Simulation summary

Q: What does DFT-r2SCAN give for YScInAl (F-43m)?
A: The colour CIELAB (L*) is 81, the colour CIELAB (a*) is 0.00, the colour CIELAB (b*) is 2 and the colour CIELAB (C*) is 2.

Task: estimate the r²SCAN+rVV10 result for CNb2Se2 (R-3m, #166).
Answer: colour CIELAB (L*) 67, colour CIELAB (a*) 4, colour CIELAB (b*) -4 and colour CIELAB (C*) 6

Task: estimate the DFT-r2SCAN result for Rh3Ta2 (Fdd2, #43).
Answer: colour CIELAB (L*) 80, colour CIELAB (a*) 0.00, colour CIELAB (b*) 3 and colour CIELAB (C*) 3

Q: What does DFT-r2SCAN give for NbRu3Y2 (Cmmm, #65)?
A: The colour CIELAB (L*) is 77, the colour CIELAB (a*) is 0.00, the colour CIELAB (b*) is 1 and the colour CIELAB (C*) is 1.

Task: estimate the DFT-r2SCAN result for Ba3LaAg4 (P4/mmm).
Answer: colour CIELAB (L*) 66, colour CIELAB (a*) 2, colour CIELAB (b*) -10 and colour CIELAB (C*) 10

Q: What does DFT-r2SCAN give for SmZn2 (Imma, #74)?
A: The colour CIELAB (L*) is 78, the colour CIELAB (a*) is 2, the colour CIELAB (b*) is 9 and the colour CIELAB (C*) is 9.

Task: estimate the DFT-r2SCAN result for CaLaPdRh (Amm2, #38).
Answer: colour CIELAB (L*) 77, colour CIELAB (a*) -1, colour CIELAB (b*) 0.00 and colour CIELAB (C*) 1

Task: estimate the DFT-r2SCAN result for La2Ag3Ga5 (Ibam).
Answer: colour CIELAB (L*) 78, colour CIELAB (a*) 0.00, colour CIELAB (b*) 3 and colour CIELAB (C*) 3

Q: What does DFT-r2SCAN give for Ge2IrZr6 (P-62m, #189)?
A: The colour CIELAB (L*) is 78, the colour CIELAB (a*) is -2, the colour CIELAB (b*) is 2 and the colour CIELAB (C*) is 3.

Q: What does DFT-r2SCAN give for GaMgRu (Amm2, #38)?
A: The colour CIELAB (L*) is 75, the colour CIELAB (a*) is -1, the colour CIELAB (b*) is 13 and the colour CIELAB (C*) is 13.

Task: estimate the DFT-r2SCAN result for Mo14VW (Cmmm, #65).
Answer: colour CIELAB (L*) 81, colour CIELAB (a*) 1, colour CIELAB (b*) 0.00 and colour CIELAB (C*) 1

Q: What does DFT-r2SCAN give for Mg8In2Ga3 (Cmmm)?
A: The colour CIELAB (L*) is 86, the colour CIELAB (a*) is 1, the colour CIELAB (b*) is -3 and the colour CIELAB (C*) is 3.